Simulation summary

monoclinic Ag1 Al6 Cu1 Ta4 in C2/m; GGA-PBEsol; volume of the unit cell: 376.6 Å³; number of atoms in the cell: 24; volume per atom: 15.69 Å³
orthorhombic Mo1 S2 Se6 Ti1 W2 in Pmm2; rVV10; unit-cell volume: 250.8 Å³; number of formula units Z: 1
monoclinic O8 Pt1 V2 Zn1 in C2/m; r²SCAN; conventional cell volume (Z = 2): 293.0 Å³; volume per atom: 12.21 Å³
rhombohedral B1 In3 P4 in R3m; PET-MAD-S 1.6 (machine-learned potential); volume of the conventional unit cell (hexagonal axes): 531.9 Å³; number of formula units Z: 3
orthorhombic Mg2 O4 Si1 in Pmma; r²SCAN; volume of the unit cell (42 atoms): 399.4 Å³; volume per atom: 9.510 Å³
CaY2SnN in P4/mmm; GGA-PBEsol; cell volume (5 atoms): 107.8 Å³; volume per atom: 21.57 Å³
wurtzite CdTe in P63mc; revTPSS; volume of the unit cell (Z = 2): 140.9 Å³
trigonal Li1 Na1 S4 Ta2 in P-3m1; optB88-vdW; cell volume V: 135.2 Å³; number of formula units Z: 1
AgZnGaS3 in Cm; r²SCAN; unit cell volume (12 atoms): 250.4 Å³; volume per atom: 20.86 Å³
orthorhombic Ga3 Pd1 Sr1 in Cmcm; GGA-PBEsol; unit cell volume: 397.4 Å³; number of atoms in the cell: 20
MgPd5Cu2 in I4/mmm; r²SCAN; volume of the unit cell (Z = 2): 227.7 Å³
La2Ni2GeAs in P-6m2; HSE; unit cell volume: 125.0 Å³; number of atoms in the cell: 6; volume per atom: 20.83 Å³